Task: estimate the r²SCAN+U result for a Cr1 F4 Mn1(100) slab (P21/c) (top layer F, then Cr, from the bulk band edges).
Answer: valence band maximum below the vacuum level 4.34 eV

Q: What does r2SCAN give for an O6 Rh1 Ru1 Sr2(10-14) slab (R-3) (top layer 2 O, then Sr2RhRuO2, from the bulk band edges)?
A: The valence band maximum below the vacuum level is 5.26 eV.

Q: What does HSE06+D3 give for an atomically thin sheet of SiTe (silicon monotelluride) (C2) (1 layer thick)?
A: The valence band maximum below the vacuum level is 4.57 eV.

Task: estimate the HSE06 result for an Ag3 F7 Hf1(010) slab (Cm) (top layer AgF, then F, from the bulk band edges).
Answer: valence band maximum below the vacuum level 7.67 eV

Task: estimate the r²SCAN+rVV10+SOC result for an As1 Ga1 In1 Sb1(110) slab (P2221) (4.3 Å slab).
Answer: valence band maximum below the vacuum level 5.22 eV

Q: What does r2SCAN give for the (210) surface of MgIn2O4 (P4122) (ending in half a plane of Mg2O4 over MgIn3O4, from the bulk band edges)?
A: The valence band maximum below the vacuum level is 6.77 eV.

Q: What does r2SCAN give for a Cu1 Mg1 O2(201) slab (Cmme) (top layer O, then Cu2Mg2O2, from the bulk band edges)?
A: The valence band maximum below the vacuum level is 4.22 eV.

Task: estimate the HSE06 result for a Ba3 O9 Sc2 W1(10-11) slab (P-3m1) (top layer half a layer of BaO, then ScO2, from the bulk band edges).
Answer: valence band maximum below the vacuum level 5.61 eV

Task: estimate the r2SCAN result for an Ag2 Ba2 Ni1 O2 Se2(001) slab (I4/mmm) (top layer half a layer of Se, then Ba, from the bulk band edges).
Answer: valence band maximum below the vacuum level 4.85 eV

Task: estimate the r2SCAN result for the (100) surface plane of TaO2 (tantalum dioxide) (P21/c) (top layer O, then Ta, from the bulk band edges).
Answer: valence band maximum below the vacuum level 4.37 eV

Q: What does r2SCAN give for a Fe3 S4 Tl2(101) slab (Ibam) (top layer S, then S, from the bulk band edges)?
A: The valence band maximum below the vacuum level is 4.28 eV.

Q: What does PBEsol give for an As1 Pd1 Y1(11-20) slab (P63mc) (4.3 Å slab)?
A: The valence band maximum below the vacuum level is 4.42 eV.

Task: estimate the r2SCAN result for a Mg4 O5 Zn1(101) slab (C2/m) (top layer Mg4 O5 Zn1, then Mg4 O5 Zn1, from the bulk band edges).
Answer: valence band maximum below the vacuum level 5.23 eV

Q: What does HSE06 give for an As1 Mg2 P3 Sn2(11-1) slab (C2) (top layer MgSnAsP, then MgSnP2, from the bulk band edges)?
A: The valence band maximum below the vacuum level is 5.83 eV.

Task: estimate the r2SCAN result for an As1 P1 Pt1(100) slab (P213) (top layer AsP, then Pt, from the bulk band edges).
Answer: valence band maximum below the vacuum level 5.57 eV

Task: estimate the r²SCAN+D3(BJ) result for a sheet of In2SeS (P63mc) (1 layer) (remark: doubtful).
Answer: valence band maximum below the vacuum level 6.52 eV

Task: estimate the HSE06 result for a stannite-type CFTSe(110) slab (top layer half a layer of Se, then 2 Cu, from the bulk band edges).
Answer: valence band maximum below the vacuum level 5.79 eV

Q: What does BEEF-vdW give for a B2 N1 P1(100) slab (P-4m2) (10.1 Å slab)?
A: The valence band maximum below the vacuum level is 5.23 eV.

Q: What does HSE06 give for a P1 S4 V1(001) slab (C2/m) (top layer 2 S, then S, from the bulk band edges)?
A: The valence band maximum below the vacuum level is 6.55 eV.

Q: What does r2SCAN give for an As1 Ga3 In2 P4(100) slab (Imm2) (6.0 Å slab)?
A: The valence band maximum below the vacuum level is 5.29 eV.

Q: What does r²SCAN+U give for a calcite-type vanadium borate(10-11) slab (top layer half a layer of BO, then O, from the bulk band edges)?
A: The valence band maximum below the vacuum level is 6.10 eV.

Q: What does r²SCAN+U give for the (11-20) surface plane of CuCrO2 (cuprous chromite) (R-3m) (top layer CuCrO2, then CuCrO2, from the bulk band edges)?
A: The valence band maximum below the vacuum level is 4.64 eV.

Q: What does HSE06 give for the (130) surface of BaPdS2 (Cmcm) (ending in S over BaS, from the bulk band edges)?
A: The valence band maximum below the vacuum level is 5.05 eV.

Task: estimate the r²SCAN+rVV10 result for the (130) surface of Rb2SnAs2 (Ibam) (ending in Rb over half a plane of As and As, from the bulk band edges).
Answer: valence band maximum below the vacuum level 2.58 eV

Q: What does r2SCAN give for the (010) surface of orthorhombic KCdF3 (Pnma) (ending in F over Cd, from the bulk band edges)?
A: The valence band maximum below the vacuum level is 6.94 eV.

Q: What does r2SCAN give for a Ge3 O8 Si1(20-21) slab (P3221) (top layer O, then 3 O, from the bulk band edges)?
A: The valence band maximum below the vacuum level is 9.59 eV.

Task: estimate the HSE06 result for an alpha-sodium alanate(101) slab (top layer H, then H, Al and H, from the bulk band edges).
Answer: valence band maximum below the vacuum level 8.22 eV

Q: What does LDA give for the (110) surface of GeSi3 (I-42d) (15.5 Å film, hydrogen-capped)?
A: The valence band maximum below the vacuum level is 4.63 eV.

Task: estimate the r2SCAN result for an As1 Cd2 Ge2 P3(100) slab (C2) (top layer half a layer of AsP, then CdGe, from the bulk band edges).
Answer: valence band maximum below the vacuum level 5.32 eV

When InP (F-43m) is measured, the surface ionisation energy is 5.7 eV (photoemission threshold).
Q: What does r²SCAN+rVV10 give for the (11-20) surface of wurtzite InP (P63mc) (ending in InP over InP, from the bulk band edges)?
A: The valence band maximum below the vacuum level is 5.30 eV.

Task: estimate the r²SCAN+rVV10 result for a Nb1 O5 V1(100) slab (Pnma).
Answer: valence band maximum below the vacuum level 8.56 eV

Q: What does HSE06 give for a sheet of TlCrO2Cl2 (Pmm2) (2 layers) (remark: doubtful)?
A: The valence band maximum below the vacuum level is 8.05 eV.